We ran DFT (r2SCAN) on ZrNb3Re4 intermetallic (#229) and found that its calculated energy gap is 0.00 eV.
When La2Ni4As3P (P-4m2) is calculated with DFT (r2SCAN), the bare Drude plasma energy is 3.68 eV, the lowest principal unscreened plasma frequency is 2.78 eV, the lowest-energy plasmon is 16.15 eV, the percentage of solar radiation absorbed by an opaque slab is 48 %, the visible light transmission (VLT) through a 10 nm film is 31 % and the spectral width of the hyperbolic regime is 0.00 eV.
When the lanthanum zinc aluminum germanide La3ZnAl3Ge2 (#189) is calculated with DFT (r2SCAN), the interband ε2 averaged over 800–2500 nm is 33.
We ran DFT (PBEsol) on TaPt8 intermetallic (#139) (uniaxially strained by +0.8% along [100]) (remark: without LO-TO splitting) and found that its highest phonon wavenumber at q = 0 (without LO–TO splitting) is 179 cm-1.